Simulation summary

| Formula | Symmetry | Case | Functional | Remark | Result |
|---|---|---|---|---|---|
| In2Te5(I) | Cc | holes | r2SCAN+SOC | The undoped crystal's own electrons and holes change the coefficient by 10 μV/K or more up to 10¹⁸ per cm³ at 900 K, and the second set's often at heavier doping and lower temperature too. Those values hang on the gap, and on giving electrons and holes the same relaxation time. r2SCAN usually makes a gap too narrow. HSE06 gives these bands a gap of 1.22 eV | peak τ-scaled power factor σS²/τ at 300 K 16 ×10¹⁰ W/(m K² s); peak τ-scaled power factor σS²/τ at 600 K 27 ×10¹⁰ W/(m K² s); peak τ-scaled power factor σS²/τ at 900 K 33 ×10¹⁰ W/(m K² s) |
| A15 trivanadium silicide | - | - | r²SCAN | - | real relative permittivity (n² − k²) at 633 nm 0.95; imaginary relative permittivity (2nk) at 633 nm 32 |
| CrNH3F3 | No. 39 | - | r2SCAN+U+rVV10 shifted to the HSE06 gap | - | optical absorption edge at 1 μm⁻¹ (direct transitions only) 5.67 eV; theoretical onset–gap separation (E_onset − E_gap) 0.52 eV; optical absorption edge at 10 μm⁻¹ (direct transitions only) 6.89 eV; linear absorption coefficient (direct transitions, 589 nm) 0.00 per μm; theoretical maximum power conversion efficiency of a 0.5 μm thick solar cell from direct absorption 0.0 % |
| ordered Mg0.25Cd0.75S | No. 215 | substitutional lithium on the magnesium site | r2SCAN+rVV10 with HSE06 band edges | - | 300 K emission peak width (FWHM) for capture of a CBM electron by the 0 charge state 0.45 eV |
| SnAgMg4 | No. 15 | - | r²SCAN | - | DOS(EF) (with SOC) 0.34 per eV per atom |
| Ru2Si on BP(110) | - | - | r²SCAN | - | interfacial energy γ 1.52 J/m² |
| Nb10Ge7 | No. 162 | - | r²SCAN | - | ρa(300 K) 83 uOhm cm; electrical resistivity along the c axis at 300 K 92 uOhm cm |
| ordered Rb0.5K0.5MnBr3 | No. 15 | - | r2SCAN+U+rVV10 | - | electron effective mass at 15° from the c axis 0.48 m0; electron effective mass at 15° from the normal to the bc plane 0.53 m0; electron mass parallel to the b-axis 0.58 m0 |